Computed values

With r2SCAN, harmonic, we obtain for niobium monoxide (NbO) (space group Pm$\bar{3}$m) an edge wavenumber ratio ν$_{high}$/ν$_{low}$ for the first gap in the r2SCAN lattice vibration spectrum (1 in the absence of a gap) of 1.25, a zero-point energy (ZPE) calculated with r2SCAN of 60.1 meV/atom and a r2SCAN vibrational entropy at 298 K of 40.4 J/(mol K). Experimentally, NbO (Pm-3m) has a standard entropy of 48.1 J/(mol K) (298 K). With r2SCAN, harmonic, we obtain for Ca2Si (space group Fm-3m) an edge wavenumber ratio ν$_{high}$/ν$_{low}$ for the first gap in the r2SCAN lattice vibration spectrum (1 in the absence of a gap) of 1, a zero-point energy (ZPE) calculated with r2SCAN of 32.7 meV/atom and a r2SCAN vibrational entropy at 298 K of 94.2 J/(mol K). Calculations on calcium chloride (CaCl2) (space group C2/m) with r2SCAN, harmonic yield an edge wavenumber ratio ν$_{high}$/ν$_{low}$ for the first gap in the r2SCAN lattice vibration spectrum (1 in the absence of a gap) of 1, a zero-point energy (ZPE) calculated with r2SCAN of 28.2 meV/atom, a r2SCAN vibrational entropy at 298 K of 115.2 J/(mol K) and a harmonic heat capacity C$_{V}$ at 298 K (r2SCAN) of 70.8 J/(mol K). In the lab, CaCl2 (Pnnm) shows a heat capacity of 72.59 J/(mol K). In the lab, CaCl2 (hydrophilite, Pnnm) shows a standard entropy of 104.6 J/(mol K) (298.15 K). With r2SCAN+rVV10, harmonic, we obtain for Fr$_{2}$CsTe$_{2}$ (space group R$\bar{3}$m) an edge wavenumber ratio ν$_{high}$/ν$_{low}$ for the first gap in the r2SCAN lattice vibration spectrum (1 in the absence of a gap) of 1.81, a zero-point energy (ZPE) calculated with r2SCAN of 10.0 meV/atom and a r2SCAN vibrational entropy at 298 K of 311.0 J/(mol K). Calculations on NaLi3(SO4)2 (space group P-3) with r2SCAN, harmonic yield an edge wavenumber ratio ν$_{high}$/ν$_{low}$ for the first gap in the r2SCAN lattice vibration spectrum (1 in the absence of a gap) of 1.18, a zero-point energy (ZPE) calculated with r2SCAN of 88.0 meV/atom and a r2SCAN vibrational entropy at 298 K of 259 J/(mol K). Calculations on Cs$_{4}$BaI$_{6}$ (space group P4/mmm) with r2SCAN+rVV10, harmonic yield an edge wavenumber ratio ν$_{high}$/ν$_{low}$ for the first gap in the r2SCAN lattice vibration spectrum (1 in the absence of a gap) of 1, a zero-point energy (ZPE) calculated with r2SCAN of 10.7 meV/atom and a r2SCAN vibrational entropy at 298 K of 640 J/(mol K). With r2SCAN, harmonic, we obtain for potassium hexafluorostannate(IV) (K2SnF6) (space group P31c) an edge wavenumber ratio ν$_{high}$/ν$_{low}$ for the first gap in the r2SCAN lattice vibration spectrum (1 in the absence of a gap) of 1.07, a zero-point energy (ZPE) calculated with r2SCAN of 43.5 meV/atom and a r2SCAN vibrational entropy at 298 K of 282.6 J/(mol K). Calculations on LuAuSi (space group P-6m2) with r2SCAN, harmonic yield an edge wavenumber ratio ν$_{high}$/ν$_{low}$ for the first gap in the r2SCAN lattice vibration spectrum (1 in the absence of a gap) of 1.22, a zero-point energy (ZPE) calculated with r2SCAN of 28.9 meV/atom and a r2SCAN vibrational entropy at 298 K of 114.3 J/(mol K). With r2SCAN, harmonic, we obtain for TaCoGe (space group F$\bar{4}$3m) (element: Ge) an edge wavenumber ratio ν$_{high}$/ν$_{low}$ for the first gap in the r2SCAN lattice vibration spectrum (1 in the absence of a gap) of 1.05, a zero-point energy (ZPE) calculated with r2SCAN of 38.8 meV/atom, a r2SCAN vibrational entropy at 298 K of 82.8 J/(mol K), a harmonic heat capacity C$_{V}$ at 298 K (r2SCAN) of 68.4 J/(mol K), a Ge phonon band center from r2SCAN of 209 cm^-1 and an RMS displacement of Ge along one axis at 298 K (r2SCAN) of 0.059 Å. Calculations on Cs$_{2}$CeBr$_{6}$ (space group Fm$\bar{3}$m) (element: Cs) with r2SCAN+rVV10, harmonic yield an edge wavenumber ratio ν$_{high}$/ν$_{low}$ for the first gap in the r2SCAN lattice vibration spectrum (1 in the absence of a gap) of 1.1, a zero-point energy (ZPE) calculated with r2SCAN of 15.7 meV/atom, a r2SCAN vibrational entropy at 298 K of 474.3 J/(mol K), a Cs phonon band center from r2SCAN of 46 cm^-1, a mean force constant of Cs (r2SCAN) of 18 N/m and an RMS displacement of Cs along one axis at 0 K (r2SCAN) of 0.0548 Å. Calculations on Na$_{2}$NbVO$_{6}$ (space group R3) with r2SCAN, harmonic yield an edge wavenumber ratio ν$_{high}$/ν$_{low}$ for the first gap in the r2SCAN lattice vibration spectrum (1 in the absence of a gap) of 1.05, a zero-point energy (ZPE) calculated with r2SCAN of 68.3 meV/atom and a r2SCAN vibrational entropy at 298 K of 192 J/(mol K). Calculations on SrGaGeH (space group P3m1) with r2SCAN, harmonic yield an edge wavenumber ratio ν$_{high}$/ν$_{low}$ for the first gap in the r2SCAN lattice vibration spectrum (1 in the absence of a gap) of 3.25, a highest frequency in the r²SCAN phonon dispersion of 1310 cm^-1, a frequency of the lowest-lying optic mode at the Brillouin-zone centre calculated with r2SCAN (negative when imaginary) of 116 cm^-1, a harmonic heat capacity C$_{V}$ at 298 K (r2SCAN) of 76.8 J/(mol K), a Sr phonon band center from r2SCAN of 109 cm^-1 and an RMS displacement of Sr along one axis at 298 K (r2SCAN) of 0.100 Å.